First-principles data

Formula	Symmetry	System	Theory	Remark	Result
theta-aluminum(III) oxide	-	Ga_Al-Si_Al complex	DFT (r2SCAN)	-	trap level Et − Ev (1+/1−) 4.94 eV
BaZnPF	P4/nmm	La on Ba's site	hybrid DFT (HSE06)	further charges may be stable	trap level Et − Ev (1+/0) 1.21 eV; trap depth Ec − Et (1+/0) 0.01 eV
beta-zirconium nitride bromide	-	Br_i	r2SCAN+rVV10 with HSE06 band edges	-	trap level Et − Ev (1+/1−) 1.77 eV; trap depth Ec − Et (1+/1−) 0.59 eV
rock-salt BaO	Fm-3m	F on O's site	hybrid DFT (HSE06)	-	trap level Et − Ev (1+/0) 3.32 eV; trap depth Ec − Et (1+/0) 0.00 eV
YIn3S6	P21/m	interstitial In	hybrid DFT (HSE06)	further charges may be stable	trap level Et − Ev (1+/0) 1.98 eV; trap depth Ec − Et (1+/0) 0.00 eV
hexagonal BaGa(BO3)F2	No. 176	N_O	hybrid DFT (HSE06)	-	trap level Et − Ev (0/1−) 3.15 eV; trap depth Ec − Et (0/1−) 4.06 eV
orthorhombic Y2S3 (diyttrium trisulfide)	No. 62	Mg_Y, on the 4c site with fractional coordinates (0.01, 0.25, 0.19)	r2SCAN with HSE06 band edges	-	trap level Et − Ev (1+/0) 0.45 eV; trap depth Ec − Et (1+/0) 1.01 eV; trap level Et − Ev (0/1−) 0.45 eV; trap depth Ec − Et (0/1−) 1.01 eV
orthorhombic barium calcium oxide (BaCaO2)	No. 62	Mn_Ca	r2SCAN with HSE06 band edges	-	trap level Et − Ev (3+/2+) 0.66 eV; trap depth Ec − Et (3+/2+) 3.61 eV; trap level Et − Ev (2+/1+) 1.33 eV; trap depth Ec − Et (2+/1+) 2.93 eV; trap level Et − Ev (1+/0) 2.31 eV; trap depth Ec − Et (1+/0) 1.96 eV
double perovskite tricalcium tellurate	-	N_O, 4e (0.17, 0.18, 0.45)	r2SCAN with HSE06 band edges	-	trap level Et − Ev (1+/0) 1.43 eV; trap depth Ec − Et (1+/0) 4.03 eV; trap level Et − Ev (0/1−) 2.53 eV; trap depth Ec − Et (0/1−) 2.92 eV
orthorhombic Cu3NbSe2S2	No. 35	Cu_Nb	hybrid DFT (HSE06)	-	trap level Et − Ev (0/1−) 0.69 eV; trap depth Ec − Et (0/1−) 1.63 eV; trap level Et − Ev (1−/2−) 1.77 eV; trap depth Ec − Et (1−/2−) 0.54 eV
alpha-cristobalite germanium(IV) oxide	No. 92	O_i	hybrid DFT (HSE06)	further charges may be stable	trap level Et − Ev (2+/1+) 0.74 eV; trap depth Ec − Et (2+/1+) 4.71 eV; trap level Et − Ev (1+/0) 1.70 eV; trap depth Ec − Et (1+/0) 3.74 eV; trap level Et − Ev (0/2−) 3.73 eV; trap depth Ec − Et (0/2−) 1.72 eV
monoclinic Hg2As3Br	No. 15	S_Br	hybrid DFT (HSE06)	-	trap level Et − Ev (1+/1−) 0.79 eV; trap depth Ec − Et (1+/1−) 0.67 eV